Simulation summary

Mg vacancy in BaMgO2 (Cmcm) was studied in DFT-HSE06, where its (1-/2-) defect level above the top of the valence band equals 1.15 eV and its (1-/2-) defect level below the bottom of the conduction band equals 3.53 eV. Within r²SCAN with HSE06 band edges, a Dy-on-La substitution (DyLa) in tetragonal ZnLa₂BaS₅ (I4/mcm) (remark: 4f levels left out) is found to have a (1+/0) defect level above the top of the valence band of 0.13 eV and a (1+/0) defect level below the bottom of the conduction band of 2.20 eV. A vacancy on the P sublattice (VP) in wurtzite boron phosphide (P6₃mc) was studied in r²SCAN with HSE06 band edges, where its (1+/1-) defect level above the top of the valence band equals 0.47 eV, its (1+/1-) defect level below the bottom of the conduction band equals 1.24 eV, its (1-/2-) defect level above the top of the valence band equals 1.11 eV and its (1-/2-) defect level below the bottom of the conduction band equals 0.60 eV. Within DFT-HSE06, a Ti-on-Li antisite (TiLi) in cubic TiTlLi₃S₄ (P4̄3m) is found to have a (0/1-) defect level above the top of the valence band of 3.56 eV and a (0/1-) defect level below the bottom of the conduction band of 0.05 eV. Interstitial H in WMoS4 (Amm2) was studied in DFT-HSE06, where its (1+/0) defect level above the top of the valence band equals 0.95 eV, its (1+/0) defect level below the bottom of the conduction band equals 0.58 eV, its (0/1-) defect level above the top of the valence band equals 1.31 eV and its (0/1-) defect level below the bottom of the conduction band equals 0.22 eV. Bi on Ba's site in BaBi2B4O10 (P21/c) was studied in DFT-HSE06 (remark: further charges may be stable), where its (1+/0) defect level above the top of the valence band equals 3.25 eV and its (1+/0) defect level below the bottom of the conduction band equals 1.45 eV. Al on Zn's site in La2ZnPdO6 (P21/c) was studied in DFT-HSE06 (remark: further charges may be stable), where its (1+/0) defect level above the top of the valence band equals 2.19 eV and its (1+/0) defect level below the bottom of the conduction band equals 0.75 eV. Within DFT-HSE06, a vacancy on the O sublattice (VO) in monoclinic CuLiCO₃ (P2₁/c) (site 4e at 0.44 0.74 0.62) (remark: further charges may be stable) is found to have a (1+/0) defect level above the top of the valence band of 0.20 eV and a (1+/0) defect level below the bottom of the conduction band of 3.37 eV. Within DFT-HSE06, H at an interstitial site (Hᵢ) in rhombohedral ZrZnBi₂O₆ (R3) is found to have a (1+/1-) defect level above the top of the valence band of 3.16 eV and a (1+/1-) defect level below the bottom of the conduction band of 1.10 eV. A vacancy on the O sublattice (VO) in monoclinic SrSnP₂O₈ (C2/c) (site 8f at 0.05 0.28 0.1) was studied in DFT-HSE06 (remark: further charges may be stable), where its (2+/0) defect level above the top of the valence band equals 3.00 eV and its (2+/0) defect level below the bottom of the conduction band equals 2.82 eV. Within DD-RSH-CAM, a S interstitial (Sᵢ) in B1 magnesium sulphide is found to have a (2+/1+) defect level above the top of the valence band of 0.79 eV, a (2+/1+) defect level below the bottom of the conduction band of 3.67 eV, a (1+/0) defect level above the top of the valence band of 1.10 eV and a (1+/0) defect level below the bottom of the conduction band of 3.35 eV. The As-Si pair (As(Si)–Siᵢ) in silicon was studied in DFT-r2SCAN, where its (3+/1+) defect level above the top of the valence band equals -0.03 eV.